Task: estimate the optPBE-vdW result for MgBeGe₂P₄ [I-4].
Answer: formation energy from the elements -0.3 eV/atom

Task: estimate the r2SCAN result for Ba₃Sb₂O [Pbam].
Answer: formation energy from the elements -1.8 eV/atom

Task: estimate the r2SCAN result for Y2AlS [Cmcm].
Answer: formation energy from the elements -1.4 eV/atom

Task: estimate the r2SCAN result for Sc2Rh4GaGe [P4/mmm].
Answer: formation energy from the elements -1.0 eV/atom

Q: What does PET-MAD-S 1.6 (machine-learned potential) give for copper gallium telluride (CuGaTe₂) [I4/mcm]?
A: The formation energy from the elements is 0.1 eV/atom.
In the lab, CuGaTe2 (I-42d) shows a formation enthalpy of -168.2 kJ/mol, or -0.4358 eV/atom.

Task: estimate the PBEsol result for Nb3SnC [Cmcm].
Answer: formation energy from the elements -0.5 eV/atom

Q: What does r2SCAN give for the Fe-Ni-Ga compound Fe₂Ni₂Ga [R-3m]?
A: The formation energy from the elements is -0.2 eV/atom.

Q: What does r2SCAN give for the Ba-Ni-Sn compound BaNiSn₃ [I4mm]?
A: The formation energy from the elements is -0.5 eV/atom.

Q: What does HSE06 give for NaLaAlMoO₆ [P4/nmm]?
A: The formation energy from the elements is -2.7 eV/atom.

Task: estimate the rev-vdW-DF2 result for hafnium molybdenum sulfide (HfMoS₂) [R3m].
Answer: formation energy from the elements -0.8 eV/atom

Task: estimate the PET-OMat-S (machine-learned potential) result for NbPt [P4/mmm].
Answer: formation energy from the elements -0.6 eV/atom

Q: What does r2SCAN+rVV10 give for CaY₂OTe₃ [Imm2]?
A: The formation energy from the elements is -2.2 eV/atom.

Task: estimate the PBEsol result for Ti2RhCuAl2 [P-6m2].
Answer: formation energy from the elements -0.5 eV/atom

Q: What does TM give for Pb₂ZnSSe₂ [Imm2]?
A: The formation energy from the elements is -0.5 eV/atom.

Q: What does vdW-DF2 give for LaV₂Si₂C [P4/mmm]?
A: The formation energy from the elements is -0.5 eV/atom.

Q: What does r2SCAN+rVV10 give for potassium actinium sulfide (KAcS₂) [I4₁/amd]?
A: The formation energy from the elements is -2.2 eV/atom.

Task: estimate the r2SCAN result for SnSi₃C₂Ge₂ [Cm].
Answer: formation energy from the elements 0.3 eV/atom

Q: What does r2SCAN give for B₆AsP₅ [P31m]?
A: The formation energy from the elements is -0.4 eV/atom.

Task: estimate the r2SCAN+rVV10 result for Rb₂PuBr₄Cl₂ [C2/m].
Answer: formation energy from the elements -2.0 eV/atom

Task: estimate the mBEEF result for Mn2CSb [P63/mmc].
Answer: formation energy from the elements 0.1 eV/atom

Q: What does SCAN give for barium manganese oxide (BaMnO₃) [P6₃mc]?
A: The formation energy from the elements is -2.7 eV/atom.

Task: estimate the r2SCAN+rVV10 result for C₃Sb₅As [R-3m].
Answer: formation energy from the elements 0.0 eV/atom

Q: What does r2SCAN give for the Nb-Ru-Ir compound Nb₂Ru₃Ir₃ [Pmmm]?
A: The formation energy from the elements is -0.5 eV/atom.

Task: estimate the PBEsol result for BaLaAlTiO₆ [P4bm].
Answer: formation energy from the elements -3.3 eV/atom

Task: estimate the r2SCAN+rVV10 result for Cu₂ZnGeTeS₃ [P1].
Answer: formation energy from the elements -0.4 eV/atom

Task: estimate the RPA@PBEsol result for the Ti-Ni compound TiNi₃ [Fm-3m] (remark: doubtful: it includes the strain energy of another functional's geometry).
Answer: formation energy from the elements -0.2 eV/atom
Experimentally, TiNi3 (P63/mmc) has a formation enthalpy of -140.3 kJ/mol.

Q: What does mBEEF give for TaCoCuAl [F-43m]?
A: The formation energy from the elements is -0.3 eV/atom.

Q: What does r2SCAN give for vanadium molybdenum gallium carbide (V₃MoGa₂C₂) [P3m1]?
A: The formation energy from the elements is -0.5 eV/atom.

Task: estimate the r2SCAN+rVV10 result for IrI3 [R-3].
Answer: formation energy from the elements -0.2 eV/atom

Task: estimate the PBEsol result for the Y-Co-Ga compound Y₄Co₄Ga [C2/m].
Answer: formation energy from the elements -0.3 eV/atom

Q: What does PET-OMat-S (machine-learned potential) give for the Ti-Al-Ta-Mn compound TiAl₅TaMn₂ [Cm]?
A: The formation energy from the elements is -0.2 eV/atom.

Task: estimate the PBEsol result for calcium magnesium titanium oxide (CaMgTi₄O₈) [Amm2].
Answer: formation energy from the elements -3.0 eV/atom